Computed values

According to r²SCAN+U, K2CoPdF6 [P21/c] has a conventional cell volume of 287.2 Å³ and a number of atoms in the cell of 20.
According to r2SCAN meta-GGA, SrTiPt2Zn [#119] has a cell volume of 201.2 Å³ and a number of formula units Z of 2.
According to DFT (PBE), W5FeB4 [#83] has a unit-cell volume (10 atoms) of 111.1 Å³ and a volume per atom of 11.11 Å³.
According to DFT (PBE), D022 TaAl3 [#139] has a unit cell volume (Z = 2) of 127.6 Å³ and a volume per atom of 15.94 Å³.